First-principles data

Formula  Space group  System  Method  Result
GeSeS  I41/acd  -  r2SCAN+rVV10  volume 25.6 Å³ per atom
monoclinic Ni4Au2Si7  C2/m  (010) facet, Ni4Au2Si7 termination above Ni4Au2Si7  r²SCAN  outer atoms move out from slab middle (Si) 0.02 Å; outer atoms move out from slab middle (Ni) -0.01 Å; outer atoms move out from slab middle (Au) -0.29 Å
Ti3Mo5  Fmmm  -  PBEsol  lowest optical phonon at the zone centre (negative if imaginary) 158.7 cm⁻¹; electron-phonon coupling constant λ 0.641; electrons' mean free path at 300 K 4.455 nm
rhombohedral RbYSTe  R3m  on the lattice of CsYSTe  HISS  calculated band gap 2.36 eV
tetragonal Ti2Rh5ZnB2  P4/mbm  -  r²SCAN  field gradient Vzz (Ti) 2.87 ×10²¹ V/m²; field gradient's asymmetry (Ti) 0.47; quadrupole coupling size (Ti) 17.1 MHz; highest NQR line (Ti) 3.59 MHz; field gradient Vzz (Zn) 1.51 ×10²¹ V/m²; field gradient's asymmetry (Zn) 0.00
monoclinic VB2O4  Cc  -  r2SCAN+U  largest atomic moment 2.19 μB; magnetisation 0.00 T; lead of parallel spins over the best other order -18 meV per magnetic atom
cubic PrTi2Al20  Fd-3m  -  r²SCAN  density 3.29 g/cm³; energy above competing phases 1 meV/atom; states at Fermi level 0.31 per eV per atom
hexagonal BaCuAg  P-6m2  -  r²SCAN  quadrupole coupling size (Cu) 24.7 MHz; highest NQR line (Cu) 12.4 MHz; field gradient Vzz (Ag) 9.53 ×10²¹ V/m²; field gradient's asymmetry (Ag) 0.00
cubic Ca4Po3Te  Pm-3m  +3.6% biaxial strain in the (001) plane  r2SCAN+D3(BJ)-ATM  lowest optical phonon at the zone centre (negative if imaginary) 41.92 cm⁻¹; mean electronic relative permittivity 6.439; long-wavelength refractive index (mean over directions) 2.538
Cr2N  P-31m  -  r²SCAN  electrons per atom (filled shells, Cr 3d) 4.8; band centre from the Fermi level (filled shells, Cr 3d) -2.56 eV; electrons per atom (filled shells, N 2p) 4.1; band centre from the Fermi level (filled shells, N 2p) -6.40 eV
cubic Hf4C3N  Pm-3m  -  r²SCAN  superconducting gap 0.021 meV; London penetration depth 45 nm; coherence length 6400 nm; Sommerfeld coefficient with phonon enhancement 4.1 mJ/(K² mol of formula units); states of both spins at Fermi level 0.16 per eV per atom; plasma energy 5.0 eV
CuAu-ordered Ga2SbAs  P-4m2  -  r2SCAN+rVV10  energy above hull 35 meV/atom; cohesive energy 3.27 eV/atom; density 5.49 g/cm³; formation energy with spin-orbit coupling -0.288 eV/atom